Simulation summary

| Compound | Space group | Functional | Result |
|---|---|---|---|
| Ba3Sc4O9 | R-3 | MACE-MPA-0 (machine-learned potential) | volume of the unit cell (hexagonal axes, Z = 3) 712.9 Å³ |
| Cd2Ge2P3As | No. 5 | PET-MAD-S 1.6 (machine-learned potential) | volume of the unit cell (16 atoms) 370.2 Å³; volume per atom 23.14 Å³ |
| NaLaPo2 | R-3m | r2SCAN+rVV10 | volume of the unit cell (hexagonal axes, Z = 3) 435.8 Å³ |
| Ba2MgH6 | No. 164 | HSE | volume of the unit cell 126.1 Å³; number of atoms in the cell 9 |